Tersoff (force field) gives monoclinic SiO2 (Cc, #9) a unit-cell volume (24 atoms) of 379.4 Å³.

r2SCAN predicts that tetragonal CuBiS2 (I-42d, #122) has a volume of the conventional unit cell (Z = 4) of 387.0 Å³.

r2SCAN+rVV10 predicts that monoclinic RbAsH2 (C2, #5) has a unit cell volume (8 atoms) of 183.2 Å³ and a volume per atom of 22.90 Å³.

r2SCAN+rVV10 gives monoclinic BeTlBr3 (C2/m, #12) a volume of the unit cell (Z = 4) of 561.1 Å³ and a volume per atom of 28.06 Å³.

SevenNet-l3i5+D3(BJ) (machine-learned potential) gives B-Ta2O5 (C2/c, #15) a volume of the conventional unit cell (28 atoms) of 340.1 Å³ and a volume per atom of 12.15 Å³.

AM05 predicts that Ga2PSb (Cm) has a volume of the conventional unit cell of 393.6 Å³ and a number of atoms in the cell of 16.

MS-PBEl gives ZnAg3 (Pm-3m) a unit-cell volume of 65.67 Å³, a number of atoms in the cell of 4 and a volume per atom of 16.42 Å³.

PET-MAD-S 1.6 (machine-learned potential) predicts that monoclinic WNb6 (C2/m, #12) has a unit cell volume (14 atoms) of 249.6 Å³.